Computed values

Formula  Space group  System  Theory  Remark  Result
orthorhombic Mg2TaN3  Cmc21  -  r²SCAN  -  frequency of the most intense IR-active phonon 729 cm-1; integrated IR intensity (strongest peak) 1461 km/mol; sum of IR intensities 6173 km/mol; frequency of the highest polar LO mode 873 cm-1
tetragonal silver tetrathioarsenate  I-42m  -  r2SCAN+rVV10  -  net magnetization 0.0 μB per atom
Ca4GeAs  P4/mmm  -  PET-OMat-S (machine-learned potential)  -  K_0 37 GPa
HgC12N6H8Br2  P-1  -  r2SCAN+rVV10  -  E_f 0.1 eV per atom
K4ThMo4O16  I41/a  (100) surface, ending in O (out of MoO) over K, O, Mo (out of MoO) and 2 O, from the bulk band edges  HSE06  -  surface electron affinity (EA) 2.5 eV
CuAl7  Fm-3m  on the lattice of AgAl7  PBEsol  doubtful  DOS near E_F (about ±0.2 eV) 0.330 states/eV per atom
rhombohedral HgZnS2  R3m  -  Boltzmann equation in r2SCAN+rVV10  -  ratio of coherence conductivity κ_c to total lattice thermal conductivity κ_L at 300 K (BTE with the r2SCAN functional) 7.00 %; κ_ph anisotropy ratio (max/min, 300 K, r2SCAN-BTE) 2.16; r2SCAN BTE phonon thermal conductivity κ_ph in the direction of poorest heat conduction at 300 K 0.85 W m-1 K-1; average frequency-normalised phonon linewidth at 300 K (Boltzmann transport, r2SCAN) 5.40 %; direction-averaged lattice thermal conductivity κ_L at 300 K from dispersion-corrected r2SCAN 1.5 W m-1 K-1
cubic Tl2TeCl6  Fm-3m  valence-band holes  HSE06 with spin–orbit coupling  -  maximum power factor divided by relaxation time at 300 K 21 ×10¹⁰ W/(m K² s); maximum power factor divided by relaxation time at 600 K 30 ×10¹⁰ W/(m K² s); maximum power factor divided by relaxation time at 900 K 34 ×10¹⁰ W/(m K² s)
triclinic C10H14B2Cl4N2O4Pt  P-1  -  r2SCAN+rVV10  -  elastic modulus c44 10.1 GPa; elastic modulus c55 18.7 GPa; elastic modulus c66 7.7 GPa; elastic modulus c14 -7.2 GPa; elastic modulus c15 -2.6 GPa; elastic modulus c16 6.2 GPa
MnSc2S4  C2/m  at 600 K  r²SCAN  -  lattice thermal conductivity κ_L of an individual 100 nm crystallite along the a axis 1.1 W m-1 K-1; b-axis κ_ph within one 100 nm crystallite 2.1 W m-1 K-1; lattice thermal conductivity κ_L of an individual 100 nm crystallite along the c axis 1.5 W m-1 K-1
LiBaIrF6  F-43m  -  HSE06  -  theoretical minimum direct band gap 4.62 eV
PbTi2O5  Pmmn  -  r²SCAN  -  ⟨ε_∞⟩ 4.80; average total dielectric constant (electronic + ionic) 27.7; average polar phonon energy 50 meV; mean phonon energy 44 meV